{"compound": "SrRuSi3", "space_group": "I4mm, No. 107", "method": "r²SCAN", "worst-axis ρ_0λ [×10⁻¹⁶ Ω m²]": 20.1}
{"compound": "CoCu", "space_group": "R-3m, No. 166", "method": "r²SCAN", "worst-axis ρ_0λ [×10⁻¹⁶ Ω m²]": 12.3}
{"compound": "La5RhAu2", "space_group": "Pbam", "method": "r²SCAN", "worst-axis ρ_0λ [×10⁻¹⁶ Ω m²]": 32.9}
{"compound": "Zr5CN4", "space_group": "R-3m, No. 166", "method": "r²SCAN", "worst-axis ρ_0λ [×10⁻¹⁶ Ω m²]": 10.6}
{"compound": "LaRhIrAs2", "space_group": "P4/nmm, No. 129", "method": "r²SCAN", "worst-axis ρ_0λ [×10⁻¹⁶ Ω m²]": 50.2}
{"compound": "Y2Ni3B6", "space_group": "Cmmm", "method": "r²SCAN", "worst-axis ρ_0λ [×10⁻¹⁶ Ω m²]": 24.8, "spin polarization of the current [%]": 9}
{"compound": "Ba5Ni", "space_group": "Cm", "method": "r²SCAN", "worst-axis ρ_0λ [×10⁻¹⁶ Ω m²]": 267, "spin polarization of the current [%]": 23}
{"compound": "ZrTe2", "space_group": "C2/m, No. 12", "method": "r2SCAN+rVV10", "worst-axis ρ_0λ [×10⁻¹⁶ Ω m²]": 466}
{"compound": "Mg2ZrNi", "space_group": "P4mm, No. 99", "method": "r²SCAN", "worst-axis ρ_0λ [×10⁻¹⁶ Ω m²]": 14.3, "spin polarization of the current [%]": -6}
{"compound": "Y6Pd2Ag", "space_group": "Immm, No. 71", "method": "r²SCAN", "worst-axis ρ_0λ [×10⁻¹⁶ Ω m²]": 52.1}
{"compound": "Y2Rh5SiB2", "space_group": "P4/mbm", "method": "r²SCAN", "worst-axis ρ_0λ [×10⁻¹⁶ Ω m²]": 124}
{"compound": "RhPd", "space_group": "R-3m", "method": "r²SCAN", "worst-axis ρ_0λ [×10⁻¹⁶ Ω m²]": 5.44}
{"compound": "La2Mg16In", "space_group": "R3m", "method": "r²SCAN", "worst-axis ρ_0λ [×10⁻¹⁶ Ω m²]": 35.6}
{"compound": "PdPt4Te8", "space_group": "R-3m, No. 166", "method": "r2SCAN+rVV10", "worst-axis ρ_0λ [×10⁻¹⁶ Ω m²]": 29.1}
{"compound": "Zr2Pd4Au3", "space_group": "C2/m, No. 12", "method": "r²SCAN", "worst-axis ρ_0λ [×10⁻¹⁶ Ω m²]": 23.5}
{"compound": "Zr4PdCu3", "space_group": "Cm", "method": "r²SCAN", "worst-axis ρ_0λ [×10⁻¹⁶ Ω m²]": 34.0}
{"compound": "Fe5Rh", "space_group": "P4/mmm", "method": "r²SCAN", "worst-axis ρ_0λ [×10⁻¹⁶ Ω m²]": 13.8, "spin polarization of the current [%]": 47}
{"compound": "Sr2Pt4CuGe3", "space_group": "P-4m2, No. 115", "method": "r²SCAN", "worst-axis ρ_0λ [×10⁻¹⁶ Ω m²]": 26.1}
{"compound": "CaNbO3", "space_group": "R3c, No. 161", "method": "r²SCAN", "worst-axis ρ_0λ [×10⁻¹⁶ Ω m²]": 15.1, "spin polarization of the current [%]": 4}
{"compound": "Y2Sb", "space_group": "I4/mmm, No. 139", "method": "r2SCAN+rVV10", "worst-axis ρ_0λ [×10⁻¹⁶ Ω m²]": 29.6, "spin polarization of the current [%]": 29}
{"compound": "Mg2Ag7", "space_group": "Cmcm, No. 63", "method": "r²SCAN", "worst-axis ρ_0λ [×10⁻¹⁶ Ω m²]": 11.6}
{"compound": "Zr6RuTe2", "space_group": "P-62m, No. 189", "method": "r²SCAN", "worst-axis ρ_0λ [×10⁻¹⁶ Ω m²]": 41.5}
{"compound": "CaNiSn2", "space_group": "P21/m, No. 11", "method": "r²SCAN", "worst-axis ρ_0λ [×10⁻¹⁶ Ω m²]": 19.2}
{"compound": "Y2Co3ZnGe4", "space_group": "P-4m2, No. 115", "method": "r²SCAN", "worst-axis ρ_0λ [×10⁻¹⁶ Ω m²]": 51.7}